crystal; space group; system; theory; remark; result
orthorhombic La5Ni6In11; #65; -; DFT-r2SCAN; -; "elastic stiffness constant C11 133 GPa; elastic stiffness constant C12 47.4 GPa; elastic stiffness constant C13 57.3 GPa; elastic stiffness constant C22 128 GPa; elastic stiffness constant C23 55.3 GPa; elastic stiffness constant C33 138 GPa"
triclinic Sc2Ge2O7; #2; -; DFT-r2SCAN; -; "frequency of the highest optical mode at q = 0 neglecting LO–TO splitting 899 1/cm; position of the strongest Raman peak between 120 and 400 cm⁻¹ 214 1/cm; Raman efficiency of the most intense line between 120 and 400 cm⁻¹ 33.1 10⁻⁹ per cm and steradian; integrated intensity of the strongest Raman peak between 120 and 400 cm⁻¹ relative to the whole spectrum 5 %; combined scattering efficiency of all Raman peaks from 120 to 400 cm⁻¹ (longitudinal optical phonons omitted) 321.2 10⁻⁹ per cm and steradian"
cubic Ba2PrSbO6; #225; -; DFT-r2SCAN; 4f levels left out; "band gap pressure coefficient 80.0 meV/GPa; calculated hydrostatic deformation potential of the gap (dE_g/dlnV) -10.8 eV; calculated slope of the minimum direct gap vs. ln(V/V0) -10.8 eV; B 135 GPa"
rhombohedral CrTiV2O6; #146; -; DFT-HSE06; -; "largest sphere-integrated Cr moment magnitude 2.41 Bohr magnetons; largest sphere-integrated V moment magnitude 2.01 Bohr magnetons"
monoclinic InGeO3; #15; -; DFT-r2SCAN; -; "electron occupation of the 5s subshell per indium atom 1.1; VBM-referenced center of mass of the occupied In 5s partial DOS -2.92 eV; electron occupation of the 5p subshell per indium atom 0.7; VBM-referenced center of mass of the occupied In 5p partial DOS -4.79 eV; electron occupation of the 4s subshell per germanium atom 0.6; VBM-referenced center of mass of the occupied Ge 4s partial DOS -9.14 eV"
orthorhombic InGaBP3; #44; -; DFT-r2SCAN; -; hole eff. mass (directional harmonic avg.) 0.233 m_0
monoclinic Sc2Tc2C3; #12; spin-orbit: if heavy; isotropic Eliashberg theory in r²SCAN; -; isotropic Eliashberg Tc 1.4 K
Sr5Zn3; P4/mmm; -; DFT-r2SCAN; -; ρ(300 K) 27.0 μΩ-cm